At the r²SCAN+rVV10 level, Ca3LaY2Te6 in C2/m shows a CIELAB lightness of 44, an a* coordinate in CIELAB color space of 2, a CIE b* of -15 and a CIELAB chroma C* of 15.
According to DFT-r2SCAN, Y₃In₅ in Cmmm, orthorhombic has a CIELAB lightness of 80, an a* coordinate in CIELAB color space of 0.00, a CIE b* of 0.00 and a CIELAB chroma C* of 1.
At the r²SCAN+rVV10 level, Sn₅Te₆ in R3̄m, rhombohedral shows a CIELAB lightness of 85, an a* coordinate in CIELAB color space of -4 and a CIELAB chroma C* of 6.
At the DFT-r2SCAN level, Sc₃AgS in Pnma, orthorhombic shows a CIELAB lightness of 71, an a* coordinate in CIELAB color space of 4, a CIE b* of 7 and a CIELAB chroma C* of 8.
According to DFT-r2SCAN, Y₃P₂Se in Immm, orthorhombic has a CIELAB lightness of 58, an a* coordinate in CIELAB color space of 0.00, a CIE b* of -6 and a CIELAB chroma C* of 6.
At the r²SCAN+rVV10 level, BaAu₂P in I4̄m2, tetragonal shows a CIELAB lightness of 65, an a* coordinate in CIELAB color space of -3, a CIE b* of -15 and a CIELAB chroma C* of 15.
According to DFT-r2SCAN, CaIrIn2Ga2 in Pmma has a CIELAB lightness of 81, an a* coordinate in CIELAB color space of -2, a CIE b* of -1 and a CIELAB chroma C* of 2.
According to DFT-r2SCAN, Y₄AgIn₃ in P4/mmm, tetragonal has a CIELAB lightness of 80, an a* coordinate in CIELAB color space of -2, a CIE b* of 0.00 and a CIELAB chroma C* of 2.
According to DFT-r2SCAN, LaScAg₂Sn₂ in P3m1, trigonal has a CIELAB lightness of 76, an a* coordinate in CIELAB color space of 0.00, a CIE b* of 5 and a CIELAB chroma C* of 5.
According to DFT-r2SCAN, YPt₂In₇ in I4/mmm, tetragonal has a CIELAB lightness of 83, an a* coordinate in CIELAB color space of -1, a CIE b* of 5 and a CIELAB chroma C* of 5.
According to DFT-r2SCAN, Pt₆ZnAl in P4/mmm, tetragonal has a CIELAB lightness of 83, an a* coordinate in CIELAB color space of -5, a CIE b* of -2 and a CIELAB chroma C* of 6.
At the DFT-r2SCAN level, Ti₃Ni₂IrAl₃ in P6̄2m, hexagonal shows a CIELAB lightness of 79, an a* coordinate in CIELAB color space of -2, a CIE b* of 4 and a CIELAB chroma C* of 4.